DFT results

TiRuSi (space group Pnma)
functional: DFT-r2SCAN
number of electrons in occupied 3d states per Ti atom: 2.8
Ti 3d-band center vs. E<sub>F</sub> (occupied states): -2.01 eV
number of electrons in occupied 4d states per Ru atom: 7.5
Ru 4d-band center vs. E<sub>F</sub> (occupied states): -2.88 eV
number of electrons in occupied 3p states per Si atom: 2.9
Si 3p-band center vs. E<sub>F</sub> (occupied states): -3.72 eV

cubic CrV<sub>2</sub>O<sub>7</sub> (space group Pa-3)
functional: r2SCAN+U
formation energy from the elements: -2.2 eV/atom